Calculated properties

| Crystal | Space group | Theory | Calculated bandgap [eV] |
|---|---|---|---|
| K3V5S10 | P1 | hybrid DFT (HSE06) | 0.8 |
| NiTa2O6 | P42/mnm | r²SCAN, corrected for spin-orbit coupling | 2.8 |